Computed values

Q: What does r2SCAN give for AuMoN (space group C2/m)?
A: The unit-cell volume (Z = 24) is 941.8 Å³.

Task: estimate the r2SCAN result for cesium barium tungsten oxide (Cs2BaW2O8) (space group C2/c).
Answer: unit-cell volume 1044 Å³ and number of atoms in the cell 52

Task: estimate the TM result for SrAgGe3 (space group Fmm2).
Answer: unit-cell volume (Z = 4) 425.3 Å³

Q: What does PBEsol give for C16 Zr2Ni?
A: The unit-cell volume is 212.4 Å³ and the number of formula units Z is 4.

Q: What does r2SCAN+D4 give for bismuth cadmium sulfide (Bi2CdS4) (space group C2/m)?
A: The unit-cell volume (28 atoms) is 687.1 Å³.

Q: What does PBEsol give for HfNbCN (space group P4/mmm)?
A: The unit-cell volume (4 atoms) is 44.82 Å³.

Task: estimate the PET-OMat-S (machine-learned potential) result for barium calcium vanadium oxide (BaCaVO4) (space group I4mm).
Answer: unit-cell volume (14 atoms) 202.8 Å³ and volume per atom 14.48 Å³

Q: What does PBEsol give for Mg4SSe2Te (space group P3m1)?
A: The unit-cell volume is 429.1 Å³ and the number of atoms in the cell is 16.